Simulation summary

Crystal; Space group; Case; Theory; Remark; Result
h-BN; P63/mmc, hexagonal; Al incorporated on the B sublattice adjacent to a vacant B site (AlB–VB); hybrid DFT (HSE06); v_B can rearrange into a lower defect; E_b (energy released on pairing) for (Al_B-Va_B)⁻¹ from Al_B⁰ + Va_B⁻¹ 1.41 eV
baddeleyite (ZrO2); -; Ca incorporated on the Zr sublattice adjacent to Si incorporated on the Zr sublattice (CaZr–SiZr); DFT (r2SCAN); "the host may rearrange around Ca_Zr–Si_Zr(0); the host may rearrange around Ca_Zr(0)"; E_b (energy released on pairing) for (Ca_Zr-Si_Zr)⁰ from Ca_Zr⁰ + Si_Zr⁰ 1.26 eV
3C-SiC; F-43m; C on Si's site next to a vacancy of Si; hybrid DFT (HSE06); "C_Si–v_Si(+1) can rearrange into a lower defect; C_Si–v_Si can rearrange into a lower defect; v_Si(+1) can rearrange into a lower defect; v_Si can rearrange into a lower defect"; E_b (energy released on pairing) for E_F at the VBM 0.83 eV
β-Ga2O3; -; Ge incorporated on the Ga sublattice adjacent to Ge incorporated on the Ga sublattice (GeGa–GeGa); DFT (r2SCAN); -; E_b (energy released on pairing) for (Ge_Ga-Ge_Ga)⁺² from Ge_Ga⁺¹ + Ge_Ga⁺¹ -0.33 eV
rutile GeO2; -; vacant O site adjacent to a H interstitial (Va_O–H_i); hybrid DFT (HSE06); -; E_b (energy released on pairing) for (Va_O-H_i)⁺³ from Va_O⁺² + H_i⁺¹ -0.50 eV
MgO; Fm-3m; Li on Mg's site next to N on O's site; DFT (r2SCAN); -; "E_b (energy released on pairing) for (Li_Mg-N_O)⁰ from Li_Mg⁻¹ + N_O⁺¹ 0.75 eV; E_b (energy released on pairing) for (Li_Mg-N_O)⁻¹ from Li_Mg⁻¹ + N_O⁰ 0.14 eV; E_b (energy released on pairing) for (Li_Mg-N_O)⁻² from Li_Mg⁻¹ + N_O⁻¹ -0.79 eV"
α-quartz SiO2; -; As incorporated on the Si sublattice adjacent to Ge incorporated on the Si sublattice (AsSi–GeSi); PBE0; -; E_b (energy released on pairing) for (As_Si-Ge_Si)⁺¹ from As_Si⁺¹ + Ge_Si⁰ 0.08 eV
cubic CaF2; -; La incorporated on the Ca sublattice adjacent to a H interstitial (La_Ca–H_i); hybrid DFT (HSE06); La_Ca–H_i(+2) is lower with its parts further apart; E_b (energy released on pairing) for (La_Ca-H_i)⁺² from La_Ca⁺¹ + H_i⁺¹ -1.26 eV
HfO2; Pca21; F on O's site next to Y on Hf's site; DFT (r2SCAN); -; "E_b (energy released on pairing) for (F_O-Y_Hf)⁺¹ from F_O⁺¹ + Y_Hf⁰ 0.27 eV; E_b (energy released on pairing) for (F_O-Y_Hf)⁰ from F_O⁺¹ + Y_Hf⁻¹ 0.42 eV"
alpha-GaN; -; Be incorporated on the Ga sublattice adjacent to Be incorporated on the Ga sublattice (BeGa–BeGa); hybrid DFT (HSE06); the host may rearrange around Be_Ga–Be_Ga(+1); E_b (energy released on pairing) for (Be_Ga-Be_Ga)⁺¹ from Be_Ga⁰ + Be_Ga⁰ + h⁺ 1.10 eV
HfZrO4; Pc, monoclinic; Ga incorporated on the Hf sublattice adjacent to W incorporated on the Hf sublattice (GaHf–WHf), compositionally ordered alloy; PBE0; "some electrons of Ga_Hf–W_Hf(-4) may be the host's own; some electrons of W_Hf(-3) may be the host's own; a level of Ga_Hf–W_Hf may be missing"; E_b (energy released on pairing) for (Ga_Hf-W_Hf)⁻⁴ from Ga_Hf⁻¹ + W_Hf⁻³ -0.22 eV
CuAu-type InGaAs2; -; C incorporated on the As sublattice adjacent to a H interstitial (C_As–H_i), compositionally ordered alloy; DFT (r2SCAN); -; E_b (energy released on pairing) for (C_As-H_i)⁰ from C_As⁻¹ + H_i⁺¹ 1.41 eV
corundum (Al2O3); -; Mg incorporated on the Al sublattice adjacent to a vacant Al site (MgAl–VAl); PBE0; "Mg_Al–v_Al(+2) can rearrange into a lower defect; the host may rearrange around Mg_Al–v_Al(+2); Mg_Al–v_Al can rearrange into a lower defect; v_Al(+2) can rearrange into a lower defect; the host may rearrange around v_Al(+2); v_Al can rearrange into a lower defect"; E_b (energy released on pairing) for (Mg_Al-Va_Al)⁺² from Mg_Al⁰ + Va_Al⁺² 0.85 eV
β-Si3N4; P63/m, hexagonal; B incorporated on the Si sublattice adjacent to a vacant N site (BSi–VN); hybrid DFT (HSE06); "B_Si–v_N(-4) can rearrange into a lower defect; the host may rearrange around B_Si–v_N(-4); B_Si–v_N(-4) may not be converged"; E_b (energy released on pairing) for E_F at the CBM -1.71 eV
2H-MoS2; P63/mmc; Nb on Mo's site next to P on S's site; DFT (r2SCAN); -; E_b (energy released on pairing) for (Nb_Mo-P_S)⁻² from Nb_Mo⁻¹ + P_S⁻¹ -0.69 eV
zinc-blende GaAs; F-43m; Zn on Ga's site next to a vacancy of As; hybrid DFT (HSE06); "the host may rearrange around Zn_Ga–v_As(-2); v_As can rearrange into a lower defect"; E_b (energy released on pairing) for E_F at the CBM 0.06 eV